[r2SCAN+rVV10] tetragonal Cd3 Hg1 Te4 (space group P4̄m2), neutral cadmium-site vacancy (VCd), 2f site (0.5, 0.5, 0.25), under Cd-rich conditions: unrelaxed defect formation energy = 2.97 eV, change in total magnetic moment = 0.0 Bohr magnetons
[r²SCAN] cubic Sc₂O₃ (space group Ia3̄), neutral scandium-site vacancy (VSc), Wyckoff position 24d at (0.29, 0, 0.25), in the Sc-rich limit: unrelaxed defect formation energy = 15.40 eV, change in total magnetic moment = 1 Bohr magnetons
[r2SCAN+rVV10] trigonal Mo2 S3 Se1 (space group P3m1), neutral molybdenum-site vacancy (VMo), Mo-rich growth, 1b site at fractional coordinates 1/3, 2/3, 0.49: unrelaxed defect formation energy = 6.88 eV, change in total magnetic moment = 0.0 Bohr magnetons
[r2SCAN+rVV10] In3Te4 (space group R-3m), neutral In vacancy, site 3a at 0 0 0, In-rich: unrelaxed defect formation energy = 1.34 eV
[r2SCAN+rVV10] monoclinic Te4 Ti3 (space group C2/m), neutral tellurium-site vacancy (VTe), Wyckoff 4i, x = 0.36, y = 0, z = 0.03, tellurium-rich growth: unrelaxed defect formation energy = 3.73 eV
[r²SCAN] cubic N4 Ta1 Ti3 (space group Pm3̄m), neutral nitrogen-site vacancy (VN), 3d site (0.5, 0, 0), under N-rich conditions: unrelaxed defect formation energy = 2.71 eV, change in total magnetic moment = 0.0 Bohr magnetons
[r²SCAN] orthorhombic Ge3 Li2 Pr2 (space group Cmcm), neutral praseodymium-site vacancy (VPr), Pr-rich growth conditions, 4c site at fractional coordinates (0, 0.34, 0.25): unrelaxed defect formation energy = 3.98 eV
[r²SCAN] cubic Ta (space group Im3̄m), neutral lattice vacancy (VTa), Ta-rich: unrelaxed defect formation energy = 3.75 eV, change in total magnetic moment = 0.0 Bohr magnetons
[r²SCAN] tetragonal Cl4 Cu1 Ga1 (space group P4̄2c), neutral copper-site vacancy (VCu), Cu-rich: unrelaxed defect formation energy = 0.36 eV
[r²SCAN] Bi12GeO20 (space group I23), neutral Ge vacancy, Ge-rich: unrelaxed defect formation energy = 11.74 eV, change in total magnetic moment = 2 Bohr magnetons
[r²SCAN] orthorhombic Ge1 Ni1 Sr1 (space group Pnma), neutral germanium-site vacancy (VGe), Ge-rich: unrelaxed defect formation energy = 2.88 eV, change in total magnetic moment = 0.0 Bohr magnetons
[r²SCAN] monoclinic Cu2 P7 (space group C2/m), neutral phosphorus-site vacancy (VP), Wyckoff 4i, x = 0.47, y = 0, z = 0.64, phosphorus-rich growth: unrelaxed defect formation energy = 2.27 eV, change in total magnetic moment = 1 Bohr magnetons
[r²SCAN] cubic F1 N1 Sr2 (space group Fd3̄m), neutral nitrogen-site vacancy (VN), N-rich: unrelaxed defect formation energy = 3.57 eV
[r²SCAN] tetragonal Cu1 Si2 Zr1 (space group P4/nmm), neutral copper-site vacancy (VCu), Cu-rich: unrelaxed defect formation energy = 1.64 eV, change in total magnetic moment = 0.0 Bohr magnetons
[r²SCAN] tetragonal Ba2 Mn3 O2 Sb2 (space group I4/mmm), neutral barium-site vacancy (VBa), Ba-rich: unrelaxed defect formation energy = 4.30 eV, change in total magnetic moment = 0.0 Bohr magnetons
[r²SCAN] vasilite (Pd₁₆S₇), neutral sulfur-site vacancy (VS), Wyck. 6b, frac. coords. 0 0.5 0.5, S-rich environment: unrelaxed defect formation energy = 2.91 eV, change in total magnetic moment = 0.0 Bohr magnetons
[r²SCAN] Cu2CdO4 (space group I41/a), neutral O vacancy, O-rich: unrelaxed defect formation energy = 2.52 eV
[r²SCAN] RhBi2 (space group P21/c), neutral Rh vacancy, Rh-rich: unrelaxed defect formation energy = 1.88 eV, change in total magnetic moment = 0.0 Bohr magnetons
[r²SCAN] rock-salt TiN (space group Fm-3m), neutral N vacancy, N-rich: unrelaxed defect formation energy = 3.25 eV, change in total magnetic moment = 0.0 Bohr magnetons
[r²SCAN] monoclinic O7 Pb1 Ti3 (space group P2₁/m), neutral oxygen-site vacancy (VO), in the oxygen-rich limit, 2e position at fractional coordinates 0.83, 0.25, 0.94: unrelaxed defect formation energy = 5.05 eV, change in total magnetic moment = 0.0 Bohr magnetons
[r²SCAN] C15 YIr₂, neutral yttrium-site vacancy (VY), Y-rich: unrelaxed defect formation energy = 4.38 eV, change in total magnetic moment = 0.0 Bohr magnetons
[r²SCAN] HfNi2Si2 (space group I4/mmm), neutral Si vacancy, Si-rich: unrelaxed defect formation energy = 3.10 eV, change in total magnetic moment = 0.0 Bohr magnetons
[r²SCAN] hexagonal Au1 Ga1 Zr1 (space group P6₃/mmc), neutral zirconium-site vacancy (VZr), Zr-rich: unrelaxed defect formation energy = 2.27 eV
[r2SCAN+U] trigonal Cr1 O6 Te1 Y1 (space group P3̄1c), neutral tellurium-site vacancy (VTe), Te-rich: unrelaxed defect formation energy = 12.63 eV, change in total magnetic moment = 2 Bohr magnetons
[r²SCAN] PrCuSi (space group P63/mmc), neutral Pr vacancy, Pr-rich: unrelaxed defect formation energy = 4.53 eV, change in total magnetic moment excluding 4f moments = 0.0 Bohr magnetons
[r²SCAN] Nb2O2(Se2O5)(SeO3)2 (space group Pc), neutral O vacancy, site 2a at 0.68 0.25 0.96, O-rich: unrelaxed defect formation energy = 2.36 eV, change in total magnetic moment = 0.0 Bohr magnetons
[r²SCAN] tetragonal Ba1 O6 Sr1 Ti2 (space group I4mm), neutral titanium-site vacancy (VTi), Ti-rich: unrelaxed defect formation energy = 17.40 eV, change in total magnetic moment = 2 Bohr magnetons
[r²SCAN] tetragonal B2 Fe5 P1 (space group I4/mcm), neutral phosphorus-site vacancy (VP), P-rich: unrelaxed defect formation energy = 2.37 eV, change in total magnetic moment = 2.6 Bohr magnetons
[r²SCAN] Er2RhSi3 (space group P63/mmc), neutral Si vacancy, Si-rich: unrelaxed defect formation energy = 2.72 eV, change in total magnetic moment excluding 4f moments = 0.0 Bohr magnetons
[r²SCAN] tetragonal Ba1 O12 Sr3 Ti4 (space group P4/mmm), neutral barium-site vacancy (VBa), Ba-rich: unrelaxed defect formation energy = 10.09 eV
[r²SCAN] cubic Ag2 In1 Y1 (space group Fm3̄m), neutral yttrium-site vacancy (VY), Y-rich: unrelaxed defect formation energy = 2.88 eV, change in total magnetic moment = 0.0 Bohr magnetons
[r²SCAN] orthorhombic Ge1 Ir1 (space group Pnma), neutral iridium-site vacancy (VIr), Ir-rich: unrelaxed defect formation energy = 1.09 eV, change in total magnetic moment = 0.0 Bohr magnetons